Computed values

| Crystal | Symmetry | Case | Theory | Remark | Result |
|---|---|---|---|---|---|
| C8H24Ge4MnN2S10 | I-4, No. 82 | - | r2SCAN+rVV10 | - | volume 12.8 Å³/atom |
| ordered In0.5Ga0.5BN2 | I-42m, No. 121 | at p = 1.5 GPa | r2SCAN | - | lowest ω_opt(Γ) (< 0 if imaginary) 211.1 1/cm; Tr(κ_L)/3 at 300 K 30.46 W/m·K; basal-plane (⊥ c) lattice thermal conductivity at T = 300 K 30.08 W/m·K; κ_L,c(300 K) 31.21 W/m·K; directionally averaged lattice thermal conductivity at 300 K without isotope scattering 30.88 W/m·K |
| Sr2PdP3 | P21/c | - | r2SCAN | - | Sr 4d partial density of states at the Fermi level per eV per Sr atom 0.25; Pd 4d partial density of states at the Fermi level per eV per Pd atom 0.36; P 3p partial density of states at the Fermi level per eV per P atom 0.47 |
| BaCdOS | P6_3mc, No. 186 | - | SevenNet-l3i5 (machine-learned potential) | - | ΔH_f -1.67 eV per atom |
| CoSb2-type RhP2 | - | H(i) | r2SCAN with HSE06 band edges | further charges may be stable | (−/+) transition level above the valence band 0.64 eV; (−/+) transition level below the conduction band 0.19 eV |
| SrTaS3 | Pnma, No. 62 | - | r2SCAN | - | modulus of rigidity 40 GPa; Young's modulus E 100 GPa |
| Sr2PdGe2 | C2/m, No. 12 | - | r2SCAN | - | smallest germanium–germanium separation d_min 2.42 Å; closest Pd–Ge contact distance 2.56 Å; closest Sr–Ge contact distance 3.18 Å |
| LaAu | Cmcm, No. 63 | (110) slab, Au termination above La | r2SCAN | - | direction-averaged surface stress (tensile positive) 0.6 N/m |
| ScAu | Pm-3m | - | r2SCAN | - | bulk modulus K 117 GPa |
| KC3O4N5 | P21/c | - | r2SCAN | - | energy above hull (E_hull) 751 meV per atom; cohesive energy 4.64 eV per atom; theoretical density 2.06 g/cm3 |
| C12H11Br2CuN3 | P2_1, No. 4 | - | r2SCAN+rVV10 | - | mean Bader basin volume V_Bader of Cu 11.6 Å^3; mean Bader basin volume V_Bader of C 9.9 Å^3; mean Bader basin volume V_Bader of N 12.7 Å^3; mean Bader basin volume V_Bader of H 6.3 Å^3; mean Bader basin volume V_Bader of Br 35.5 Å^3 |
| C2As2F12N2Te4 | P2_1/c, No. 14 | at p = 4 GPa | DSH | - | calculated minimum vertical band gap 2.711 eV |